CuHgGe2O6 (space group P21/c), temperature: 300 by Boltzmann equation in PET-OMat, on a structure that the potential relaxed and DFT didn't → isotropic average of the lattice thermal conductivity κ_l at 300 K from MLP-based BTE calculations 1.18 W/(m K), lattice contribution to the thermal conductivity at 300 K, maximum over all directions (Boltzmann transport, machine-learnt potential) 1.66 W/(m K), κ_L along the lowest-κ direction at 300 K (MLIP, BTE) 0.87 W/(m K), ratio of maximum to minimum directional lattice thermal conductivity at 300 K from the Boltzmann transport equation with a machine learning interatomic potential 1.90, direction-averaged LTC in the isotopically pure limit at 300 K (MLP-based phonon BTE) 1.18 W/(m K), average phonon linewidth-to-frequency ratio at 300 K from the Boltzmann transport equation with a machine-learned interatomic potential 4.21 %
Sc2ZrO5 (space group Cmc21), temperature: 300 by Boltzmann equation in PET-MAD, on a structure that the potential relaxed and DFT didn't → isotropic average of the lattice thermal conductivity κ_l at 300 K from MLP-based BTE calculations 10.25 W/(m K), lattice contribution to the thermal conductivity at 300 K, maximum over all directions (Boltzmann transport, machine-learnt potential) 12.34 W/(m K), κ_L along the lowest-κ direction at 300 K (MLIP, BTE) 8.29 W/(m K), ratio of maximum to minimum directional lattice thermal conductivity at 300 K from the Boltzmann transport equation with a machine learning interatomic potential 1.49, direction-averaged LTC in the isotopically pure limit at 300 K (MLP-based phonon BTE) 10.30 W/(m K), average phonon linewidth-to-frequency ratio at 300 K from the Boltzmann transport equation with a machine-learned interatomic potential 1.94 %